Simulation summary

According to r2SCAN meta-GGA, tetragonal Zr₂GeSiO₈ (I-4) has a unit cell volume (24 atoms) of 245.3 Å³.
At the r2SCAN meta-GGA level, hexagonal Fe₁₇Y₂ (P6₃/mmc) shows a unit cell volume (38 atoms) of 522.9 Å³ and a volume per atom of 13.76 Å³.
At the DFT-LDA level, tetragonal MgSr₂BaO (P4/mmm) shows a unit cell volume of 145.5 Å³, a number of atoms in the cell of 5 and a volume per atom of 29.09 Å³.
According to r2SCAN meta-GGA, orthorhombic Cu₅Pd₅Sm₂ (Pmmm) has a unit cell volume of 195.8 Å³ and a number of formula units Z of 1.
According to MACE-MPA-0 (machine-learned potential), trigonal Re₇Ta₃ (P3m1) has a unit cell volume (Z = 1) of 161.2 Å³ and a volume per atom of 16.12 Å³.
According to r2SCAN meta-GGA, rhombohedral K₂SrC₂O₆ (R-3m) has a unit cell volume (hexagonal axes, 33 atoms) of 491.7 Å³.
According to DFT (PBEsol), NbRu5 (Cmmm) has a unit cell volume of 168.3 Å³, a number of formula units Z of 2 and a volume per atom of 14.03 Å³.
At the SevenNet-l3i5+D3(BJ) (machine-learned potential) level, orthorhombic AlIn₃Sb₄ (Fmm2) shows a unit cell volume of 1070 Å³, a number of formula units Z of 4 and a volume per atom of 33.44 Å³.
According to optB88-vdW, hexagonal Ga₃Ru₂La (P6/mmm) has a unit cell volume (Z = 1) of 111.1 Å³ and a volume per atom of 18.52 Å³.
At the r2SCAN meta-GGA level, RbKBa3Sr3 (Pm) shows a unit cell volume of 530.3 Å³, a number of formula units Z of 1 and a volume per atom of 66.28 Å³.
According to vdW-DF-C09, tetragonal TaTiSr₂O₆ (P4/mmm) has a unit cell volume (10 atoms) of 125.2 Å³.
At the OFR2 level, monoclinic GaYN₂ (P2/m) shows a unit cell volume (12 atoms) of 144.8 Å³.
According to DFT-LDA, rhombohedral Sc₂SbAs (R-3m) has a unit cell volume (hexagonal axes) of 256.0 Å³ and a number of formula units Z of 3.
At the r2SCAN+rVV10 level, orthorhombic CsBr₂F (Amm2) shows a unit cell volume (16 atoms) of 554.9 Å³.
At the DFT-LDA level, rhombohedral HfPbO₃ (R3c) shows a unit cell volume (hexagonal axes) of 406.9 Å³, a number of atoms in the cell of 30 and a volume per atom of 13.56 Å³.
According to r2SCAN meta-GGA, Sn6SiO8 (F-43m) has a unit cell volume of 1112 Å³ and a number of atoms in the cell of 60.
At the r2SCAN+rVV10 level, orthorhombic RuC₄O₄ (Ibam) shows a unit cell volume of 541.4 Å³, a number of atoms in the cell of 36 and a volume per atom of 15.04 Å³.
At the vdW-DF level, tetragonal CuPt (P4mm) shows a unit cell volume of 87.34 Å³ and a number of formula units Z of 3.
At the DFT-LDA level, rhombohedral graphite (C) (R-3m) (remark: doubtful: it relaxed to a cell whose proportions differ from the given one's by over 8%) shows a unit cell volume (hexagonal axes) of 47.99 Å³, a number of atoms in the cell of 6 and a volume per atom of 7.998 Å³.
At the r2SCAN+rVV10 level, Ti3Nb3SbTe13 (R3m) shows a unit cell volume (hexagonal axes) of 1436 Å³ and a number of formula units Z of 3.
At the r2SCANh level, monoclinic VSbO₅ (Cc) shows a unit cell volume (28 atoms) of 385.8 Å³.
According to DFT (PBE), monoclinic H₂YGaO₄ (Pm) has a unit cell volume of 79.79 Å³ and a number of atoms in the cell of 8.
According to r2SCAN meta-GGA, Pa2NiGa4Te2 (I4/mmm) has a unit cell volume (18 atoms) of 389.9 Å³.
According to DFT (PBEsol), orthorhombic ordered Zr₀.₅Ti₀.₅O₂ (Cmmm) has a unit cell volume (12 atoms) of 138.4 Å³.
At the DFT (PBEsol) level, orthorhombic Pd₄PtMg (Cmmm) shows a unit cell volume of 177.1 Å³ and a number of atoms in the cell of 12.
At the HSE06+D3 level, rhombohedral CsGeCl₃ (R3m) shows a unit cell volume (hexagonal axes) of 462.3 Å³ and a number of formula units Z of 3.
According to SevenNet-l3i5 (machine-learned potential), tetragonal Ga₄V₂Hf (I4/mmm) has a unit cell volume (Z = 2) of 216.7 Å³.
At the revPBE level, orthorhombic Zr₃SiO₈ (Immm) shows a unit cell volume (24 atoms) of 286.2 Å³.
At the rev-vdW-DF2 level, monoclinic SnI₂·3H₂O (C2) shows a unit cell volume (Z = 2) of 454.6 Å³.
At the r2SCAN meta-GGA level, tetragonal La₂PbS₄ (I-42d) shows a unit cell volume (28 atoms) of 685.2 Å³.
At the BEEF-vdW level, ε-SnCu₃ (Cmcm) shows a unit cell volume of 1202 Å³ and a number of atoms in the cell of 80.
According to DFT (PBEsol), tetragonal CdAg₂SiTe₄ (I-42m) (remark: doubtful: it relaxed to a cell whose proportions differ from the given one's by over 8%) has a unit cell volume of 488.8 Å³ and a number of atoms in the cell of 16.